r2SCAN+U shifted to the HSE06 gap gives TlUBr5 (C2/c) a refractive index at long wavelengths of 1.88, an electronic permittivity of 3.53, a refractive index at 589 nm of 1.94, a birefringence at long wavelengths of 0.092, a birefringence at 589 nm of 0.110 and a Abbe number of 20.
PBE0 predicts that a vacancy of N next to interstitial H in BN (F-43m) (remark: v_N–H_i(-1) can rearrange into a lower defect; v_N–H_i can rearrange into a lower defect; v_N can rearrange into a lower defect) has a binding energy (positive if they attract) (v_N(0) + H_i(-1) → v_N–H_i(-1)) of 4.15 eV.
r2SCAN meta-GGA predicts that orthorhombic Ca3Au7Si4 (Imm2, no. 44) has a mean Bader charge (Ca) of 1.44 e, a mean Bader charge (Au) of -0.75 e and a mean Bader charge (Si) of 0.24 e.
r2SCAN meta-GGA gives orthorhombic Nb2RuIr5 (Pbam, no. 55) a states at Fermi level with spin-orbit coupling of 0.49 per eV per atom and a cohesive energy with spin-orbit coupling of 6.96 eV/atom.
r2SCAN meta-GGA gives monoclinic Ca2RhSnO6 (P21/c, no. 14) a mean Bader basin volume (Ca) of 11.3 Å³, a mean Bader basin volume (Rh) of 10.9 Å³, a mean Bader basin volume (Sn) of 9.8 Å³ and a mean Bader basin volume (O) of 12.6 Å³.
HSE06 hybrid DFT gives rhombohedral Sr2RuGa (R3m, no. 160) (at 4.5 GPa) (remark: without LO-TO splitting) a highest zone-center phonon frequency of 271 cm-1.
r2SCAN+rVV10 gives spinel CdIn2Se4 (Fd-3m) a band centre from the valence band top (filled shells, Se 4p) of -1.95 eV.
r2SCAN+rVV10 predicts that BaSrRh2Si2 (P4mm) has a field gradient Vzz (Ba) of -10.3 ×10²¹ V/m², a field gradient's asymmetry (Ba) of 0.00, a quadrupole coupling size (Ba) of 59.0 MHz, a highest NQR line (Ba) of 29.5 MHz, a field gradient Vzz (Sr) of -4.23 ×10²¹ V/m² and a field gradient's asymmetry (Sr) of 0.00.
HSE06 hybrid DFT gives tetragonal Ga2SiS (P-4m2, no. 115) a calculated band gap of 1.04 eV.
r2SCAN+rVV10 gives cubic SrN2O6(111)/rhombohedral indium monoselenide (0001) a work of separation of 0.17 J/m², a shortest distance across of 3.21 Å and an interface dipole of 0.02 eV.
r2SCAN meta-GGA predicts that L12 ScIr3 (Pm-3m, no. 221) has a field gradient Vzz (Sc) of 0.00 ×10²¹ V/m².
r2SCAN with the gap of HSE06, with independent particles gives AgGaI4 (I-4) (gap: HSE06, wavelength: 193, period: 100, width: 30, height: 150) a film's refractive index n at 193 nm of 2.32 and a film's extinction coefficient k at 193 nm of 1.03.
the study of a defect in HSE06 (with r2SCAN's lattice and size correction) predicts that interstitial H (H_i) in brookite TiO2 has a defect's donor level by HSE06, below the conduction-band bottom of 0.23 eV, a defect's deepest level by HSE06, from the nearer band edge of 0.23 eV and a formation energy of interstitial H⁺ at the valence-band top, from H2 gas, by HSE06 of -2.48 eV.
r2SCAN+U gives Ba2CoUO6 (Fm-3m) (remark: has imaginary modes; without LO-TO splitting) a highest zone-center phonon frequency of 734 cm-1.
HSE06 hybrid DFT gives tetragonal CsMgP (P4/nmm, no. 129) a calculated band gap of 2.01 eV.
r2SCAN meta-GGA predicts that Cu3GaS4 (Pmn21) has a shear modulus of 27 GPa and a Young's modulus of 74 GPa.
SevenNet-l3i5 (machine-learned potential) gives tetragonal Al4MnPd5 (P4/mmm, no. 123) (remark: not the ground state; doubtful: it relaxed to a cell whose proportions differ from the given one's by over 8%) a formation energy of -0.77 eV/atom.
r2SCAN meta-GGA gives tetragonal Np4PuS10 (I4/m, no. 87) an energy above hull of 24 meV/atom, a cohesive energy of 5.20 eV/atom, a density of 7.35 g/cm³ and a formation energy with spin-orbit coupling of -1.844 eV/atom.
r2SCAN meta-GGA predicts that Ca5Al2Si2N8 (Pbcn) (remark: without LO-TO splitting) has a highest zone-center phonon frequency of 948 cm-1.
r2SCAN meta-GGA predicts that a (110)-oriented cubic Ti2NbZn surface (F-43m, no. 216) has a surface energy of 1.64 J/m2.
r2SCAN meta-GGA gives the (001) surface of Y3Ni2Zn9 (Immm) (no spin) a work function of 3.23 eV.
r2SCAN meta-GGA gives rock-salt TiN a shear modulus of 202 GPa and a Young's modulus of 495 GPa. Experimentally, it has a shear modulus of 210 GPa (polycrystal, 298 K) and a Young's modulus of 440 GPa.
PET-OMat-S (machine-learned potential) gives neutral interstitial B (B_i) in tetragonal Pt8Ag (I4/mmm, no. 139) (27-atom cell, Pt-rich) a formation energy of -0.55 eV.
r2SCAN+rVV10 gives Na6Fe(SO4)4 (P21/c) a shear modulus of 24 GPa and a Young's modulus of 62 GPa.